Calculated properties

Crystal	Space group	Method	ε2 at 3 eV excluding the intraband (Drude) term	ε2 at 5 eV excluding the intraband (Drude) term
Au₅Pd₆Ge	No. 71	r2SCAN	9.4	5.9